Computed values

## Fe<sub>2</sub>MoAl in No. 225
r2SCAN meta-GGA results
magnetization M: 0.00 μ_B/atom

## Ni<sub>2</sub>Cu<sub>2</sub>Al<sub>3</sub>Si in No. 224
r2SCAN meta-GGA results
magnetization M: 0.00 μ_B/atom

## Au2I8KU in P-1
r²SCAN+rVV10 results
magnetization M: 0.00 μ_B/atom

## Na<sub>2</sub>LaInPb<sub>4</sub> in No. 139
r²SCAN+rVV10 results
magnetization M: 0.00 μ_B/atom

## Rb<sub>2</sub>V<sub>3</sub>MoF<sub>12</sub> in No. 166
r²SCAN+U results
magnetization M: 0.61 μ_B/atom

## Cu<sub>3</sub>Si<sub>2</sub>Bi<sub>3</sub> in No. 194
r²SCAN+rVV10 results
magnetization M: 0.00 μ_B/atom

## Co<sub>3</sub>Al<sub>4</sub> in No. 166
r2SCAN meta-GGA results
remark: the magnetic order is undecided
magnetization M: 0.00 μ_B/atom

## Sr2Ca3Bi2Cu4O12 in I4/mmm
r2SCAN meta-GGA results
magnetization M: 0.00 μ_B/atom